Ca2Ni4AgSb3 [P-4m2] by HISS -> cell volume V (Z = 1) 189.2 Å³
fluorite-type LaH2 by PET-MAD-S 1.6 (machine-learned potential) -> cell volume V (Z = 4) 182.6 Å³